Simulation summary

| Formula | Space group | Method | Result |
|---|---|---|---|
| PaSBr3 | C2/m | r2SCAN+rVV10 | hole density-of-states effective mass 4.3 m₀; valence-band effective DOS at 300 K 2.2e+20 cm⁻³; energy separation between the two highest valence bands 0.00 eV |
| FePdCl₆ | C2/c | r2SCAN+U+rVV10 | hole density-of-states effective mass 12 m₀; valence-band effective DOS at 300 K 1.1e+21 cm⁻³; E(VB) − E(VB−1) in the spin channel of the valence-band maximum 0.00 eV |
| Ca₂Bi₁₀O₁₇ | Cm | r2SCAN+rVV10 | hole density-of-states effective mass 13 m₀; valence-band effective DOS at 300 K 1.2e+21 cm⁻³; energy separation between the two highest valence bands 0.00 eV |
| Lu(NO₃)(OH)₂ | P2₁ | r2SCAN+rVV10 | hole density-of-states effective mass 18 m₀; valence-band effective DOS at 300 K 1.9e+21 cm⁻³; energy separation between the two highest valence bands 0.00 eV |